Calculated properties

hexagonal Li2O2; derived from AMSET without the carriers' screening of phonons (r²SCAN's bands fitted to HSE06's, with spin-orbit coupling), and from the phonons' Boltzmann equation (r²SCAN); peak p-type ZT at 600 K with the lattice thermal conductivity scaled from 300 K: 0.073